First-principles data

HSE06 + spin-orbit coupling gives hole carriers in Tl$_{2}$CO$_{3}$ (space group C2/m) a thermoelectric power at 900 K and a carrier density of 1e+18 cm⁻³ of 772 μV K⁻¹, a thermoelectric power at 900 K and a carrier density of 1e+19 cm⁻³ of 574 μV K⁻¹, a thermoelectric power at 900 K and a carrier density of 1e+20 cm⁻³ of 377 μV K⁻¹ and a thermoelectric power at 900 K and a carrier density of 1e+21 cm⁻³ of 186 μV K⁻¹.
r²SCAN with HSE06's shift gives amorphous GeTeSe (atomic ratio Ge:Te:Se = 20:45:35) (remark: a learned potential made the glass) an index of refraction at 1550 nm of 3.344.
GW (G0W0 from r²SCAN) predicts that W2TeSe3 (space group P3m1) has a computed bandgap energy of 1.25 eV.
DFT-r2SCAN gives InAl$_{2}$CrS$_{6}$ (space group C2/c) a B$_{0}$ of 79 GPa.
r²SCAN+U predicts that Li$_{2}$CaCrO$_{4}$ (space group I$\bar{4}$2m) has an effective mass of holes in the a–b plane of 5.1 m_e and a hole mass parallel to the c-axis of 26 m_e.
DFT-r2SCAN predicts that Ba$_{2}$SrAg$_{3}$O$_{6}$ (space group C2/m) has a polycrystalline shear wave velocity of 2.754 km/s and a θ$_{D}$ from elastic constants of 361.5 K.
r²SCAN+rVV10 gives 155Gd Mössbauer spectroscopy of GdOI (space group P4/nmm) a gadolinium isomer shift δ$_{IS}$ (rel. to source in SmPd$_{3}$ matrix) of 0.53 mm/s, a Gd quadrupole coupling constant of 6.87 mm/s, a principal EFG component V$_{zz}$ at the Gd site of 15.6 ×10²¹ V/m² and a η$_{Q}$(Gd) of 0.00.
DFT-r2SCAN predicts that Y6CoIn2 (space group Imm2) has a ρ × λ (worst axis) of 110 ×10⁻¹⁶ Ω m² and a degree of spin polarization of the current of 80 %.
DFT-HSE06 predicts that a (100) slab of WSi$_{2}$O$_{6}$ (space group C2/c) (2 O termination above Si, from the bulk band edges) has a CBM depth below vacuum of 3.54 eV.
DFT-PBEsol gives Nb4InC2Bi (space group P-6m2) a formation enthalpy of -0.40 eV per atom.
r²SCAN, from the optical spectrum gives HoMn$_{2}$Ge$_{2}$ (space group I4/mmm) a Drude plasma frequency of 1.76 eV.
r²SCAN with HSE06 band edges gives V on Sn's site in TiSn3O8 (space group Immm) (site 2b at 0 0.5 0.5) a ZPL (e⁻ capture at q = +1) of 2.00 eV, a lattice reorganization energy λ (e⁻ capture, initial q = +1) of 0.93 eV, an average vibrational quantum for electron capture by a centre of charge +1 of 74 meV, a S (Huang–Rhys, lower bound) for e⁻ capture at q = +1 of 12.5 and a free-to-bound emission peak (radiative electron capture, initial q = +1) of 1.07 eV.